Calculated properties

| Compound | Symmetry | Theory | Result |
|---|---|---|---|
| Fm-3m Cu(110) on Pmn21 Cu3AsS4(010) | - | r2SCAN+rVV10 | shortest distance across the interface 2.20 Å; interface dipole potential -0.539 eV |
| tetragonal Ba<sub>12</sub>Sr<sub>3</sub>Ca | P4/mmm | DFT-r2SCAN | bulk modulus under hydrostatic loading 9.7 GPa |
| trigonal MgSc<sub>2</sub>C<sub>2</sub> | P-3m1 | DFT-r2SCAN | cell volume per atom 13.4 Å³ per atom |
| orthorhombic LaMoN<sub>3</sub> | Pna2<sub>1</sub> | DFT-HSE06 | computed E<sub>g</sub> (direct) 1.73 eV |